Computed values

CsBiF6 (R-3, #148) by r²SCAN => calculated lowest direct bandgap including spin-orbit interaction 4.13 eV
Sr2YbMoO6 (P21/c), Mo 3d5/2 core level by r²SCAN+U => VBM-referenced binding energy (BE) 230.06 eV
DyNiCuSi2 (I-4m2) by r²SCAN => bulk modulus K 139 GPa
K3Ag2ZnF9 (C2/m) by r²SCAN => nearest-neighbour bond length d(Zn–F) 1.99 Å, nearest-neighbour bond length d(Ag–F) 2.12 Å, nearest-neighbour bond length d(K–F) 2.85 Å
ordered Sr0.625Ca0.375Te (R-3m, #166) by r²SCAN+rVV10 => V/N 35.1 Å^3/atom
MoPd4Ag (Pmmm, #47) by EAM (force field) => V/N 15.6 Å^3/atom
CaCo3O6 (Cmcm, #63) by r²SCAN => ΔEf -1.74 eV atom⁻¹
KZnB3O6 (P-1, #2) by r²SCAN => bulk modulus K 47 GPa
vacancy-ordered double perovskite Rb2TeBr6 by HSE06, corrected for spin-orbit coupling => ΔEf -1.11 eV atom⁻¹
La4CoSn8 (Pmm2, #25) by r²SCAN => shear modulus 32.9 GPa, elastic modulus 82.3 GPa, Poisson ratio (ν) 0.25, mass per unit volume 7.05 g/cm³, bulk modulus −V(∂P/∂V) 52.7 GPa, universal anisotropy index A^U 0.94
2H-SnS2 by vdW-DF3-opt2 => ΔEf -0.44 eV atom⁻¹ [observed: formation enthalpy -36.7 kcal/mol, or -0.53 eV/atom (berndtite)]
Fe3Al (111) surface (Fm-3m, #225), outermost layer a half layer of Fe, subsurface Fe and Fe and, on the other side, outermost layer a half layer of Fe, subsurface Al by r²SCAN => surface energy γ̄ (mean of top and bottom surfaces) 2.39 J/m2, tensile surface stress averaged over both faces and all in-plane directions 1.6 N/m
BaCaBeSb2 (Cmc21), +1.6% biaxial strain in the (100) plane by r²SCAN => a-axis lattice constant 4.511 Å, lattice parameter b 18.27 Å, lattice constant c 7.476 Å, mass per unit volume 4.636 g/cm³, mean distance to the closest neighbouring atom 2.927 Å, minimum first-shell distance around Sb 2.646 Å
Zr6RuTe2 (P-62m, #189) by r²SCAN => reflectivity (450 nm) 51 %, reflectivity (550 nm) 54 %, reflectivity (633 nm) 54 %, reflectivity (650 nm) 54 %
Sr3MgAg2 (P4/mmm, #123) by HSE06 => V/N 33.1 Å^3/atom
SrSnSi3O9 (P-6c2, #188), F on the O site, crystallographic site 12l, atomic coordinates 0.09, 0.4, 0.11 by HSE06 => ε(+1/-1) − Ev 4.57 eV, Ec − ε(+1/-1) 1.16 eV
In2Ti2O7 (C2/m, #12), F on the O site, Wyckoff site 2c, atomic coordinates 0, 0, 0.5 by r²SCAN with HSE06 band edges (remark: further charges may be stable) => zero-phonon line for hole capture in charge state 0 3.89 eV, Franck-Condon shift dFC for capture of a hole by a center of charge 0 0.85 eV, mean energy of the phonons coupled to hole capture by a centre of charge 0 82 meV, lower bound on the electron–phonon coupling strength (Huang–Rhys S) for hole capture at defect charge 0 10.4, classical barrier height Eb for nonradiative h⁺ capture at q = 0 2.73 eV, Eem (radiative h⁺ capture, initial charge 0) 3.04 eV
NbPt8Ga2 (C2/m, #12) by r²SCAN => ħω_p 2.97 eV, square root of the mean-square Fermi velocity 2.67 ×10⁵ m/s, ρ0 × λ 16.9 ×10⁻¹⁶ Ω m², ωp,min 2.69 eV, highest plasma frequency ωp in any direction 3.12 eV, ρ0λ along the best axis 14.8 ×10⁻¹⁶ Ω m²
BaMoSe3 (P63/mmc) by r²SCAN => mass per unit volume 5.940 g/cm³, mean distance to the closest neighbouring atom 2.767 Å, a-axis lattice constant 7.087 Å, lattice constant c 6.044 Å, average nearest-neighbor distance at the 6-coordinate Mo site 2.573 Å
Zr2Ag4Zn3 (Fmmm) by r²SCAN => imaginary part of the interband dielectric function at 3 eV 11, imaginary part of the interband dielectric function at 5 eV 9.3
Ca2Rh3Cd (R-3m, #166), using the Ca2Rh3Zn cell parameters by HSE06 => lowest optical phonon frequency at Γ (imaginary shown as negative) 66.89 1/cm
FeRu3 (Pmmn, #59) by r²SCAN => nearest-neighbour bond length d(Fe–Ru) 2.59 Å, smallest ruthenium–ruthenium separation d_min 2.62 Å
CuHg2BS4 (I-4, #82), under uniaxial strain of +1.5% in the [100] direction, other dimensions fixed by PBEsol => lowest optical phonon frequency at Γ (imaginary shown as negative) 35.34 1/cm
amorphous Ag–Sb–Se (5 at.% Ag, 45 at.% Sb and 50 at.% Se) by r²SCAN+rVV10 (remark: a learned potential made the glass) => dens. 5.50 g/cm³
interface between Ni2B and O-terminated diamond(001) by r²SCAN with HSE06 band edges (remark: this method failed its lab check) => n-SBH 2.68 eV, p-SBH 2.61 eV
P63/mmc InSe(0001) on C2/c Y2SiO5(10-1) by r²SCAN+rVV10 => W_sep 0.29 J/m2, d_min (film–substrate) 3.02 Å, interface dipole potential step ΔV -0.48 eV
Ti2CuAl4 (R3m), (11-20) surface, 4.2 Å film by PBEsol (remark: doubtful: the cells may differ in a second way, such as a distortion that only some of them made, so their differences needn't come from the stated change) => electronic DOS in a window of about ±0.2 eV centered on the Fermi energy 1.020 states/eV per atom
L12 Ti3Al (Pm-3m) by r²SCAN (remark: metallic, and in good metals electrons carry most of the heat) => ratio of bulk to shear moduli (K/G) 1.61, speed of longitudinal sound waves 6.82 km s⁻¹, transverse speed of sound 3.98 km s⁻¹, average speed of sound 4.41 km s⁻¹, ΘD 515 K, κL,min 1.3 W m⁻¹ K⁻¹ [observed: Ti0.75Al0.25 (alloy, α2): Debye temperature 495 K (calorimetric, low-temperature calorimetry)]
Zn2SiS4 (I-42m), at 600 K by r²SCAN => phononic part of the thermal conductivity for heat flow along the crystallographic a axis 5.3 W m⁻¹ K⁻¹, b-axis lattice thermal conductivity 5.3 W m⁻¹ K⁻¹, κL along c 7.3 W m⁻¹ K⁻¹
LaMg2(110) on a Bi4Ge3O12(110) substrate by r²SCAN+rVV10 (remark: this method failed a lab check: work of separation) => W_sep 3.83 J/m2
Tl2SeBr6 (I4/m, #87) by r²SCAN+rVV10 => V/N 30.3 Å^3/atom
Ag2Zn2F7 (P-1, #2) by r²SCAN => Ag local moment 0.31 μB